{"formula": "Ga₃In₂P₃Sb₂", "sg": "No. 160", "xc": "DFT-PBEsol", "conventional cell volume (hexagonal axes, 30 atoms) [Å³]": 765.1}
{"formula": "Ga₄SbAs₃", "sg": "No. 215", "xc": "DFT-PBE", "conventional cell volume [Å³]": 202.2, "number of formula units Z": 1}
{"formula": "Ag₂NiGd₃", "sg": "No. 123", "xc": "DFT-r2SCAN", "conventional cell volume (Z = 1) [Å³]": 136.1}
{"formula": "CmMnCo₂Sn₂", "sg": "No. 164", "xc": "DFT-r2SCAN", "conventional cell volume [Å³]": 113.7, "number of atoms in the cell": 6}
{"formula": "CsRbAlInO4", "sg": "P2/m", "xc": "r2SCAN+D3(BJ)", "conventional cell volume [Å³]": 116.7, "number of formula units Z": 1}
{"formula": "BiPb₄SbBr₂", "sg": "No. 10", "xc": "DFT-r2SCAN", "conventional cell volume [Å³]": 275.6, "number of formula units Z": 1}
{"formula": "Ga₃Zn₄Sr", "sg": "No. 123", "xc": "DFT-r2SCAN", "conventional cell volume [Å³]": 151.7, "number of formula units Z": 1, "volume per atom [Å³]": 18.96}
{"formula": "Hg₃MgS₄", "sg": "No. 115", "xc": "DFT-HSE06", "remark": "doubtful: two programs disagree under PBEsol", "conventional cell volume [Å³]": 201.2, "number of formula units Z": 1}